{"formula": "Zr2NbSn", "sg": "P4/mmm, no. 123", "xc": "DFT (r2SCAN)", "remark": "metallic, and in good metals electrons carry most of the heat", "ratio of bulk to shear moduli (K/G)": 2.49, "longitudinal wave speed cL [km s⁻¹]": 4.87, "sound velocity vT (shear mode) [km s⁻¹]": 2.49, "Debye velocity [km s⁻¹]": 2.79, "θD [K]": 300, "κL,min [W/m·K]": 0.72}
{"formula": "AgNO3", "sg": "R3m, no. 160", "xc": "DFT (r2SCAN)", "ratio of bulk to shear moduli (K/G)": 6.65, "longitudinal wave speed cL [km s⁻¹]": 3.34, "sound velocity vT (shear mode) [km s⁻¹]": 1.18, "Debye velocity [km s⁻¹]": 1.35, "θD [K]": 174, "κL,min [W/m·K]": 0.60}
{"formula": "Sr4HfP4", "sg": "P-43n", "xc": "r2SCAN+rVV10", "ratio of bulk to shear moduli (K/G)": 2.02, "longitudinal wave speed cL [km s⁻¹]": 4.47, "sound velocity vT (shear mode) [km s⁻¹]": 2.44, "Debye velocity [km s⁻¹]": 2.72, "θD [K]": 265, "κL,min [W/m·K]": 0.55}
{"formula": "triclinic BiNbO4", "xc": "DFT (r2SCAN)", "ratio of bulk to shear moduli (K/G)": 1.80, "longitudinal wave speed cL [km s⁻¹]": 4.55, "sound velocity vT (shear mode) [km s⁻¹]": 2.57, "Debye velocity [km s⁻¹]": 2.86, "θD [K]": 355, "κL,min [W/m·K]": 0.94}
{"formula": "HfTaMo", "sg": "Imma", "xc": "DFT (r2SCAN)", "remark": "metallic, and in good metals electrons carry most of the heat", "ratio of bulk to shear moduli (K/G)": 2.90, "longitudinal wave speed cL [km s⁻¹]": 4.49, "sound velocity vT (shear mode) [km s⁻¹]": 2.18, "Debye velocity [km s⁻¹]": 2.45, "θD [K]": 275, "κL,min [W/m·K]": 0.70}
{"formula": "CaPt4Sn12", "sg": "Im-3, no. 204", "xc": "DFT (r2SCAN)", "remark": "metallic, and in good metals electrons carry most of the heat", "ratio of bulk to shear moduli (K/G)": 5.98, "longitudinal wave speed cL [km s⁻¹]": 3.43, "sound velocity vT (shear mode) [km s⁻¹]": 1.27, "Debye velocity [km s⁻¹]": 1.44, "θD [K]": 147, "κL,min [W/m·K]": 0.39}
{"formula": "WRu6Al5", "sg": "Cmmm, no. 65", "xc": "DFT (r2SCAN)", "remark": "metallic, and in good metals electrons carry most of the heat", "ratio of bulk to shear moduli (K/G)": 1.88, "longitudinal wave speed cL [km s⁻¹]": 6.60, "sound velocity vT (shear mode) [km s⁻¹]": 3.68, "Debye velocity [km s⁻¹]": 4.10, "θD [K]": 512, "κL,min [W/m·K]": 1.4}
{"formula": "PrBS3", "sg": "Pna21, no. 33", "xc": "DFT (r2SCAN)", "ratio of bulk to shear moduli (K/G)": 2.32, "longitudinal wave speed cL [km s⁻¹]": 4.85, "sound velocity vT (shear mode) [km s⁻¹]": 2.54, "Debye velocity [km s⁻¹]": 2.84, "θD [K]": 307, "κL,min [W/m·K]": 0.73}
{"formula": "C5H8LiNO4", "sg": "P1, no. 1", "xc": "r2SCAN+rVV10", "ratio of bulk to shear moduli (K/G)": 2.38, "longitudinal wave speed cL [km s⁻¹]": 5.72, "sound velocity vT (shear mode) [km s⁻¹]": 2.97, "Debye velocity [km s⁻¹]": 3.32, "θD [K]": 494, "κL,min [W/m·K]": 1.6}
{"formula": "MnAl2SeS3", "sg": "P1", "xc": "DFT (r2SCAN)", "ratio of bulk to shear moduli (K/G)": 1.86, "longitudinal wave speed cL [km s⁻¹]": 5.01, "sound velocity vT (shear mode) [km s⁻¹]": 2.80, "Debye velocity [km s⁻¹]": 3.12, "θD [K]": 329, "κL,min [W/m·K]": 0.74}
{"formula": "PdTiTe4", "sg": "P2/m, no. 10", "xc": "r2SCAN+rVV10", "remark": "metallic, and in good metals electrons carry most of the heat", "ratio of bulk to shear moduli (K/G)": 2.83, "longitudinal wave speed cL [km s⁻¹]": 2.80, "sound velocity vT (shear mode) [km s⁻¹]": 1.37, "Debye velocity [km s⁻¹]": 1.54, "θD [K]": 154, "κL,min [W/m·K]": 0.35}
{"formula": "Sc4Cu2In5", "sg": "P2/m, no. 10", "xc": "DFT (r2SCAN)", "remark": "metallic, and in good metals electrons carry most of the heat", "ratio of bulk to shear moduli (K/G)": 1.71, "longitudinal wave speed cL [km s⁻¹]": 4.60, "sound velocity vT (shear mode) [km s⁻¹]": 2.63, "Debye velocity [km s⁻¹]": 2.93, "θD [K]": 317, "κL,min [W/m·K]": 0.73}